Calculated properties

Negative charge carriers (e⁻) in Cs$_2$SiF$_6$ [Fm-3m] was studied in r2SCAN with spin–orbit coupling, where its thermopower at 900 K for a doping level of 1e+18 cm⁻³ equals -554 μV/K, its thermopower at 900 K for a doping level of 1e+19 cm⁻³ equals -357 μV/K and its thermopower at 900 K for a doping level of 1e+20 cm⁻³ equals -172 μV/K.
La$_2$PdAs$_2$ [P6$_3$/mmc] (at 1 GPa) was studied in GGA-PBEsol, where its cell volume per atom equals 24.2 A^3/atom.
GdAuTe$_2$ [P-42$_1$m] was studied in r2SCAN+rVV10, where its shear modulus μ equals 24 GPa and its Young's modulus equals 61 GPa.
B8 AlP (at 300 K) was studied in r²SCAN (remark: metallic, and in good metals electrons carry most of the heat; the lattice part leaves out scattering by electrons, so may be too high), where its κ$_{el}$ at 300 K from the Wiedemann–Franz relation equals 21 W/m-K, its lattice thermal conductivity (k$_L$) equals 7.9 W/m-K, its κ$_L$ (isotopically pure) equals 7.9 W/m-K, its phonon thermal conductivity κ$_{ph}$ in grains of size 100 nm equals 6.3 W/m-K, its lattice thermal diffusivity α$_L$ equals 3.5 mm²/s, its heat capacity at constant volume (C$_v$) equals 2.27 MJ/(m³ K) and its heat-capacity-weighted relative anharmonic linewidth (% of phonon frequency) equals 3.2. In experiments on AlP (sphalerite, F-43m), the thermal conductivity is 92 W/(m K) (300 K).
Within r2SCAN with HSE06 band edges, S substituting for F in BaZnF$_4$ [Cmc2$_1$] (site 4a at 0 0.08 0.55, in the growth that favours it most) (remark: further charges may be stable) is found to have a defect formation enthalpy with the Fermi energy at midgap of 2.00 eV.
The (111) surface of Li$_4$Zn$_5$Ga$_2$SiAs$_8$ [P-42m] was studied in r²SCAN (remark: may be polar), where its γ$_{surf}$ equals 0.71 J/m2.
Within r2SCAN+rVV10, bcc Nb (100) on top of cubic NbN (100) is found to have a work of separation of 2.89 J/m2, a d$_{min}$ (film–substrate) of 2.27 Å and a contact potential difference (CPD) of 0.39 eV.
Hg$_3$CdSe$_4$ [I-42m] was studied in r2SCAN+rVV10, where its elastic constant C$_{11}$ equals 58.9 GPa, its elastic constant C$_{12}$ equals 44.8 GPa, its elastic constant C$_{13}$ equals 47.9 GPa, its elastic constant C$_{33}$ equals 62.4 GPa, its elastic constant C$_{44}$ equals 19.8 GPa and its elastic constant C$_{66}$ equals 20.1 GPa.
Within r2SCAN+rVV10 with HSE06 band edges, orthorhombic PdP$_2$O$_6$ (210) with a cubic PbSe (111) overlayer is found to have a VBO (PbSe − PdP$_2$O$_6$) of 1.67 eV and a CBO (PbSe − PdP$_2$O$_6$) of -1.97 eV.
Within r2SCAN+rVV10, C$_{28}$H$_{26}$N$_2$O$_4$Ti [C2] is found to have a m*$_{DOS}$ (electrons) of 16 mₑ, an effective conduction band density of states (300 K) of 1.6e+21 cm⁻³, an energy offset of the second conduction band from the first of 1.25 eV, a m$_h$ of 6.3 mₑ, a m$_{dh}$* of 5.7 mₑ and a VB effective density of states at 300 K of 3.4e+20 cm⁻³.
Within r2SCAN+rVV10 shifted to the HSE06 gap, K3Sc3NpS8 [R-3m] is found to have an E$_{onset}$ (direct absorption, α = 1/μm) of 3.43 eV, a theoretical onset energy in excess of the band gap E$_g$ of 0.59 eV, an E$_{onset}$ (direct absorption, α = 10/μm) of 4.18 eV, an α$_{direct}$ at λ = 589 nm of 0.00 per μm and an ideal solar conversion efficiency of a 0.5 micron thick PV cell without phonon-assisted absorption of 1.6 %.
Within r2SCAN with spin–orbit coupling, Ag$_2$CdSiS$_4$ [Pmn2$_1$] is found to have an intrinsic thermopower at 900 K with a scattering rate proportional to the density of states of -851 μV/K.